First-principles data

- cubic Fe4MnSc in F-43m: HSE06 volume of the conventional unit cell 365.5 Å³, number of formula units Z 4
- CsC2O2 in C2/m: r²SCAN unit-cell volume 377.0 Å³, number of atoms in the cell 20, volume per atom 18.85 Å³
- tetragonal Ga2SeO6 in P42/mnm: r²SCAN cell volume V 173.2 Å³, number of formula units Z 2, volume per atom 9.620 Å³
- Ta2NbSi2C5 in P3m1: OFR2 cell volume V 125.7 Å³, number of atoms in the cell 10
- hexagonal SnNaP in P63mc: PET-OMAD-S+D3(BJ) (machine-learned potential) cell volume 141.4 Å³, number of atoms in the cell 6, volume per atom 23.57 Å³
- cubic Ru2NbTi in Fm-3m: PBEsol unit cell volume (16 atoms) 236.8 Å³
- tetragonal Pt2NbCd in P4/mmm: PET-OMAD-S (machine-learned potential) unit cell volume 65.59 Å³, number of formula units Z 1
- tetragonal CuAg2 in I4/mmm: r²SCAN unit cell volume 92.19 Å³, number of formula units Z 2
- monoclinic HfTh2Sc15Ca6O32 in Pm: r²SCAN unit cell volume 672.0 Å³, number of formula units Z 1
- orthorhombic Rb3KBr4F4 in Amm2: SevenNet-l3i5 (machine-learned potential) conventional cell volume 670.2 Å³, number of formula units Z 2
- In3Pt2 in C2/m: PBEsol conventional cell volume (10 atoms) 198.3 Å³, volume per atom 19.83 Å³
- trigonal Bi4U3Li4 in P-3m1: PBE conventional cell volume 288.8 Å³, number of formula units Z 1
- orthorhombic Mo2ZrHfN4 in Pmm2: PBEsol unit cell volume 85.01 Å³, number of formula units Z 1
- tetragonal Al2PdPtLa in P4/nmm: MS-PBEl unit-cell volume 195.0 Å³, number of atoms in the cell 10, volume per atom 19.50 Å³
- monoclinic VNbTiN3 in Cm: r2SCAN+SOC volume of the conventional unit cell 116.6 Å³, number of formula units Z 2
- BaAu2Al3 in P6/mmm: PET-OMAD-S (machine-learned potential) cell volume (Z = 1) 123.7 Å³
- tetragonal Al5PdY in P4/mmm: rVV10 cell volume 130.4 Å³, number of formula units Z 1
- orthorhombic Y2ZnGeN4 in Fmm2: PET-MAD-S 1.6 (machine-learned potential) cell volume V (Z = 4) 468.9 Å³, volume per atom 14.65 Å³
- MoMnGaC in P-3m1: HSE06 (remark: doubtful) volume of the unit cell 101.3 Å³, number of formula units Z 2
- monoclinic Cs2SiTe3 in C2/m: r2SCAN+rVV10 cell volume 1046 Å³, number of formula units Z 4
- cubic Tc2TiSi in Fm-3m: r²SCAN cell volume (Z = 4) 219.5 Å³
- cubic CoMoSi in F-43m: PBE unit cell volume 170.6 Å³, number of atoms in the cell 12, volume per atom 14.22 Å³
- antifluorite Rb2S: B3LYP unit cell volume 491.5 Å³, number of formula units Z 4
- MoNi5 in Cmmm: EAM (force field) volume of the unit cell 137.7 Å³, number of formula units Z 2
- trigonal GaInN2 in P-3m1: PET-OMat-S (machine-learned potential) volume of the conventional unit cell 108.4 Å³, number of formula units Z 2
- hexagonal Ga2Pd4YCa in P-6m2: MACE-MPA-0 (machine-learned potential) unit cell volume 156.6 Å³, number of atoms in the cell 8
- tetragonal TaBiS4 in I41/a: r²SCAN volume of the conventional unit cell (Z = 4) 575.9 Å³
- orthorhombic PtHf44B90 in Cmmm: PBEsol conventional cell volume (270 atoms) 2627 Å³
- hexagonal SnInTa4C2 in P-6m2: r²SCAN conventional cell volume (8 atoms) 124.7 Å³
- tetragonal Pt3Mn2 in I4/mmm: MACE-MPA-0 (machine-learned potential) (remark: not the ground state) cell volume V (Z = 2) 151.4 Å³
- tetragonal TiCu2Cs2Se4 in P42/mcm: r2SCAN+rVV10 unit cell volume 483.3 Å³, number of formula units Z 2
- tetragonal Ba2GeO4 in I4/mmm: HISS volume of the conventional unit cell (14 atoms) 203.7 Å³